{"formula": "Sc2 Ti1 Zn3", "sg": "P4/mmm", "xc": "r²SCAN", "volume of the conventional unit cell (Z = 1) [Å³]": 104.5}
{"formula": "Be2 Ge1 P4 Sn1", "sg": "I-4", "xc": "HSE", "cell volume V (16 atoms) [Å³]": 296.0, "volume per atom [Å³]": 18.50}
{"formula": "In2 Sn5 V3", "sg": "P-1", "xc": "r²SCAN", "cell volume V [Å³]": 442.0, "number of formula units Z": 2, "volume per atom [Å³]": 22.10}
{"formula": "Hf1 O8 Si2 Zr1", "sg": "I-4m2", "xc": "RPBE", "cell volume (24 atoms) [Å³]": 271.4}